HSE06 + spin-orbit coupling gives p-type carriers in mullite-type Al$_5$O$_6$(BO$_3$) (remark: The holes are so heavy that they may hop rather than move in bands, which the calculation assumes) a Seebeck coefficient at 600 K (doping 1e+18 per cm³) of 802 μV/K, a Seebeck coefficient at 600 K (doping 1e+19 per cm³) of 604 μV/K, a Seebeck coefficient at 600 K (doping 1e+20 per cm³) of 405 μV/K and a Seebeck coefficient at 600 K (doping 1e+21 per cm³) of 202 μV/K.
HSE06 + spin-orbit coupling gives n-type conduction in CdZnSe$_2$ [Cm, #8] a Seebeck coefficient at 600 K (doping 1e+18 per cm³) of -320 μV/K, a Seebeck coefficient at 600 K (doping 1e+19 per cm³) of -143 μV/K and a Seebeck coefficient at 600 K (doping 1e+20 per cm³) of -43 μV/K.
HSE06 + spin-orbit coupling gives p-type carriers in ZnBeS$_2$ [Pmn2$_1$, #31] a Seebeck coefficient at 600 K (doping 1e+18 per cm³) of 612 μV/K, a Seebeck coefficient at 600 K (doping 1e+19 per cm³) of 414 μV/K, a Seebeck coefficient at 600 K (doping 1e+20 per cm³) of 219 μV/K and a Seebeck coefficient at 600 K (doping 1e+21 per cm³) of 82 μV/K.
r2SCAN + spin-orbit coupling predicts that p-type carriers in beryllium diphosphide [C2/c, #15] (remark: The undoped crystal's own electrons and holes change the coefficient by 10 μV/K or more up to 10¹⁸ per cm³ at 900 K, and the second set's often at heavier doping and lower temperature too. Those values hang on the gap, and on giving electrons and holes the same relaxation time. r2SCAN usually makes a gap too narrow. HSE06 gives these bands a gap of 1.53 eV) has a Seebeck coefficient at 600 K (doping 1e+18 per cm³) of 589 μV/K, a Seebeck coefficient at 600 K (doping 1e+19 per cm³) of 392 μV/K, a Seebeck coefficient at 600 K (doping 1e+20 per cm³) of 210 μV/K and a Seebeck coefficient at 600 K (doping 1e+21 per cm³) of 81 μV/K.
HSE06 + spin-orbit coupling predicts that n-type conduction in rock-salt potassium bromide has a Seebeck coefficient at 600 K (doping 1e+18 per cm³) of -458 μV/K, a Seebeck coefficient at 600 K (doping 1e+19 per cm³) of -264 μV/K and a Seebeck coefficient at 600 K (doping 1e+20 per cm³) of -100 μV/K.
r2SCAN + spin-orbit coupling gives n-type conduction in Li$_3$AuO$_3$ [P4$_2$/mnm, #136] a Seebeck coefficient at 600 K (doping 1e+18 per cm³) of -726 μV/K, a Seebeck coefficient at 600 K (doping 1e+19 per cm³) of -528 μV/K, a Seebeck coefficient at 600 K (doping 1e+20 per cm³) of -332 μV/K and a Seebeck coefficient at 600 K (doping 1e+21 per cm³) of -148 μV/K.
r2SCAN + spin-orbit coupling gives n-type conduction in Zr$_3$O$_3$N$_2$ [Cm, #8] a Seebeck coefficient at 600 K (doping 1e+18 per cm³) of -678 μV/K, a Seebeck coefficient at 600 K (doping 1e+19 per cm³) of -480 μV/K, a Seebeck coefficient at 600 K (doping 1e+20 per cm³) of -286 μV/K and a Seebeck coefficient at 600 K (doping 1e+21 per cm³) of -121 μV/K.
r2SCAN + spin-orbit coupling gives holes in BaGa2SiS6 [P1] a Seebeck coefficient at 600 K (doping 1e+18 per cm³) of 768 μV/K, a Seebeck coefficient at 600 K (doping 1e+19 per cm³) of 570 μV/K, a Seebeck coefficient at 600 K (doping 1e+20 per cm³) of 372 μV/K and a Seebeck coefficient at 600 K (doping 1e+21 per cm³) of 175 μV/K.
HSE06 + spin-orbit coupling gives n-type conduction in chalcopyrite silver gallium ditelluride a Seebeck coefficient at 600 K (doping 1e+18 per cm³) of -294 μV/K, a Seebeck coefficient at 600 K (doping 1e+19 per cm³) of -126 μV/K and a Seebeck coefficient at 600 K (doping 1e+20 per cm³) of -66 μV/K.
r2SCAN + spin-orbit coupling predicts that holes in BaTaSe3 [P63/mmc] (remark: The undoped crystal's own electrons and holes change the coefficient by 10 μV/K or more up to 10²¹ per cm³ at 300 K, up to 10²¹ at 600 K and up to 10²¹ at 900 K, and the second set's often at heavier doping and lower temperature too. Those values, of which some even have their sign reversed, hang on the overlap, and on giving electrons and holes the same relaxation time. r2SCAN can close a real gap) has a Seebeck coefficient at 600 K (doping 1e+18 per cm³) of 4 μV/K, a Seebeck coefficient at 600 K (doping 1e+19 per cm³) of 4 μV/K, a Seebeck coefficient at 600 K (doping 1e+20 per cm³) of 3 μV/K and a Seebeck coefficient at 600 K (doping 1e+21 per cm³) of -4 μV/K.
HSE06 + spin-orbit coupling predicts that n-type conduction in dipotassium magnesium dicarbonate [R$\bar{3}$m, #166] has a Seebeck coefficient at 600 K (doping 1e+18 per cm³) of -590 μV/K, a Seebeck coefficient at 600 K (doping 1e+19 per cm³) of -392 μV/K, a Seebeck coefficient at 600 K (doping 1e+20 per cm³) of -203 μV/K and a Seebeck coefficient at 600 K (doping 1e+21 per cm³) of -64 μV/K.
r2SCAN + spin-orbit coupling gives p-type carriers in K$_2$Ag$_4$S$_3$ [C2/m, #12] (remark: The undoped crystal's own electrons and holes change the coefficient by 10 μV/K or more up to 10¹⁹ per cm³ at 600 K and up to 10¹⁹ at 900 K, and the second set's often at heavier doping and lower temperature too. Those values hang on the gap, and on giving electrons and holes the same relaxation time. r2SCAN usually makes a gap too narrow. HSE06 gives these bands a gap of 0.88 eV) a Seebeck coefficient at 600 K (doping 1e+18 per cm³) of 200 μV/K, a Seebeck coefficient at 600 K (doping 1e+19 per cm³) of 361 μV/K, a Seebeck coefficient at 600 K (doping 1e+20 per cm³) of 184 μV/K and a Seebeck coefficient at 600 K (doping 1e+21 per cm³) of 52 μV/K.